Calculated properties

Q: What does DFT-r2SCAN give for FePt4ZnGa2 [P4/mmm]?
A: The electrons per atom (filled shells, Ga 4s) is 1.2, the band centre from the Fermi level (filled shells, Ga 4s) is -7.95 eV, the electrons per atom (filled shells, Ga 4p) is 2.5 and the band centre from the Fermi level (filled shells, Ga 4p) is -4.80 eV.

Task: estimate the r²SCAN+U result for ScHfV2O6 [P1].
Answer: electrons per atom (filled shells, O 2p) 5.0 and band centre from the valence band top (filled shells, O 2p) -4.96 eV

Q: What does r²SCAN+U give for CoGaCrO4 [P4_122]?
A: The electrons per atom (filled shells, Cr 3d) is 4.1, the band centre from the valence band top (filled shells, Cr 3d) is -2.05 eV, the electrons per atom (filled shells, O 2p) is 5.1 and the band centre from the valence band top (filled shells, O 2p) is -3.57 eV.

Q: What does DFT-r2SCAN give for Na3U2PuN6 [C2/m]?
A: The electrons per atom (filled shells, Pu 5f) is 4.9, the band centre from the valence band top (filled shells, Pu 5f) is -1.61 eV, the electrons per atom (filled shells, N 2p) is 3.8 and the band centre from the valence band top (filled shells, N 2p) is -2.99 eV.

Q: What does r²SCAN+rVV10 give for Ag2GaCl6 [C2/c]?
A: The electrons per atom (filled shells, Ag 4d) is 9.7, the band centre from the Fermi level (filled shells, Ag 4d) is -2.81 eV, the electrons per atom (filled shells, Ga 4s) is 0.9, the band centre from the Fermi level (filled shells, Ga 4s) is -8.84 eV, the electrons per atom (filled shells, Ga 4p) is 1.5 and the electrons per atom (filled shells, Cl 3p) is 5.4.

Task: estimate the r²SCAN+rVV10 result for MnGaAlSe4 [I-4].
Answer: electrons per atom (filled shells, Se 4p) 4.7 and band centre from the valence band top (filled shells, Se 4p) -2.39 eV

Task: estimate the r²SCAN+rVV10 result for Sr4SnBiO [Cmcm].
Answer: electrons per atom (filled shells, Bi 6p) 4.9, band centre from the Fermi level (filled shells, Bi 6p) -1.34 eV, electrons per atom (filled shells, O 2p) 5.4 and band centre from the Fermi level (filled shells, O 2p) -3.26 eV

Q: What does r²SCAN+rVV10 give for RbAg2BrCl2 [P2_1/m]?
A: The electrons per atom (filled shells, Cl 3p) is 5.7 and the band centre from the valence band top (filled shells, Cl 3p) is -1.79 eV.

Q: What does DFT-r2SCAN give for CoCr4Te8 [P-3m1]?
A: The electrons per atom (filled shells, Te 5p) is 4.4 and the band centre from the Fermi level (filled shells, Te 5p) is -2.91 eV.

Task: estimate the r²SCAN+rVV10 result for K3Y3USe8 [R-3m].
Answer: electrons per atom (filled shells, K 3p) 6.0, band centre from the valence band top (filled shells, K 3p) -13.86 eV, electrons per atom (filled shells, Y 4d) 1.7, electrons per atom (filled shells, U 6d) 2.4, electrons per atom (filled shells, U 5f) 2.9 and band centre from the valence band top (filled shells, U 5f) -0.58 eV

Task: estimate the DFT-r2SCAN result for ThSc3Ru4 [R-3m].
Answer: electrons per atom (filled shells, Ru 4d) 7.4 and band centre from the Fermi level (filled shells, Ru 4d) -2.12 eV

Task: estimate the DFT-r2SCAN result for Ca2Pd3Ga4 [Cmce].
Answer: electrons per atom (filled shells, Pd 4d) 9.3, band centre from the Fermi level (filled shells, Pd 4d) -3.49 eV, electrons per atom (filled shells, Ga 4s) 1.3, band centre from the Fermi level (filled shells, Ga 4s) -6.31 eV, electrons per atom (filled shells, Ga 4p) 2.3 and band centre from the Fermi level (filled shells, Ga 4p) -2.88 eV

Q: What does DFT-r2SCAN give for CaMg8Ag4 [I4/mmm]?
A: The electrons per atom (filled shells, Ag 4d) is 9.9 and the band centre from the Fermi level (filled shells, Ag 4d) is -5.29 eV.

Q: What does DFT-r2SCAN give for HfIrAl [Cmcm]?
A: The electrons per atom (filled shells, Hf 5d) is 2.9, the band centre from the Fermi level (filled shells, Hf 5d) is -2.92 eV, the electrons per atom (filled shells, Ir 5d) is 8.0, the band centre from the Fermi level (filled shells, Ir 5d) is -3.47 eV, the electrons per atom (filled shells, Al 3p) is 2.4 and the band centre from the Fermi level (filled shells, Al 3p) is -3.95 eV.

Q: What does DFT-r2SCAN give for CaAu5Al [I-4m2]?
A: The electrons per atom (filled shells, Au 5d) is 9.7, the band centre from the Fermi level (filled shells, Au 5d) is -4.79 eV, the electrons per atom (filled shells, Al 3p) is 2.6 and the band centre from the Fermi level (filled shells, Al 3p) is -4.12 eV.

Q: What does DFT-r2SCAN give for Pt2CuSn [Pmmn]?
A: The electrons per atom (filled shells, Pt 5d) is 9.1, the band centre from the Fermi level (filled shells, Pt 5d) is -3.63 eV, the electrons per atom (filled shells, Cu 3d) is 9.8, the band centre from the Fermi level (filled shells, Cu 3d) is -2.77 eV, the electrons per atom (filled shells, Sn 5s) is 1.4 and the band centre from the Fermi level (filled shells, Sn 5s) is -8.88 eV.

Task: estimate the r²SCAN+rVV10 result for C8H6Br2N2S [Pca2_1].
Answer: electrons per atom (filled shells, C 2p) 2.6, band centre from the valence band top (filled shells, C 2p) -5.15 eV, electrons per atom (filled shells, H 1s) 0.6, band centre from the valence band top (filled shells, H 1s) -6.11 eV, electrons per atom (filled shells, N 2p) 3.5 and band centre from the valence band top (filled shells, N 2p) -3.91 eV

Q: What does r²SCAN+rVV10 give for KBa2P5 [Cmc21]?
A: The electrons per atom (filled shells, K 3p) is 6.0, the band centre from the valence band top (filled shells, K 3p) is -15.02 eV, the electrons per atom (filled shells, Ba 5p) is 6.0, the band centre from the valence band top (filled shells, Ba 5p) is -13.60 eV, the electrons per atom (filled shells, P 3p) is 4.0 and the band centre from the valence band top (filled shells, P 3p) is -3.39 eV.

Task: estimate the DFT-r2SCAN result for Eu(HF)(BF4)2F [P21/m].
Answer: electrons per atom (filled shells, H 1s) 0.3, band centre from the valence band top (filled shells, H 1s) -6.37 eV, electrons per atom (filled shells, F 2p) 5.5 and band centre from the valence band top (filled shells, F 2p) -2.76 eV

Task: estimate the DFT-r2SCAN result for La3Zn8Ga3 [C2/m].
Answer: electrons per atom (filled shells, La 5d) 2.7, band centre from the Fermi level (filled shells, La 5d) -2.31 eV, electrons per atom (filled shells, La 4f) 0.2, band centre from the Fermi level (filled shells, La 4f) -1.51 eV, electrons per atom (filled shells, Zn 3d) 9.9 and band centre from the Fermi level (filled shells, Zn 3d) -7.48 eV

Task: estimate the DFT-r2SCAN result for CsAsO3 [P2_1/c].
Answer: electrons per atom (filled shells, Cs 5p) 6.0, band centre from the valence band top (filled shells, Cs 5p) -5.54 eV, electrons per atom (filled shells, As 4s) 0.5, band centre from the valence band top (filled shells, As 4s) -8.01 eV, electrons per atom (filled shells, As 4p) 1.3 and band centre from the valence band top (filled shells, As 4p) -4.17 eV

Q: What does DFT-r2SCAN give for U2Ir3Si5 [Ibam]?
A: The electrons per atom (filled shells, U 6d) is 2.8, the band centre from the Fermi level (filled shells, U 6d) is -3.61 eV, the electrons per atom (filled shells, U 5f) is 3.0, the band centre from the Fermi level (filled shells, U 5f) is -0.69 eV, the electrons per atom (filled shells, Ir 5d) is 8.0 and the band centre from the Fermi level (filled shells, Ir 5d) is -3.82 eV.

Task: estimate the DFT-r2SCAN result for Mo2Ga5 [P4/mbm].
Answer: electrons per atom (filled shells, Mo 4d) 5.5, band centre from the Fermi level (filled shells, Mo 4d) -2.81 eV, electrons per atom (filled shells, Ga 4s) 1.0, band centre from the Fermi level (filled shells, Ga 4s) -7.30 eV, electrons per atom (filled shells, Ga 4p) 2.0 and band centre from the Fermi level (filled shells, Ga 4p) -4.18 eV

Q: What does DFT-r2SCAN give for Ta4NbMn [P4/mmm]?
A: The electrons per atom (filled shells, Ta 5d) is 4.0, the band centre from the Fermi level (filled shells, Ta 5d) is -2.00 eV, the electrons per atom (filled shells, Nb 4d) is 4.4, the band centre from the Fermi level (filled shells, Nb 4d) is -1.77 eV, the electrons per atom (filled shells, Mn 3d) is 5.9 and the band centre from the Fermi level (filled shells, Mn 3d) is -1.60 eV.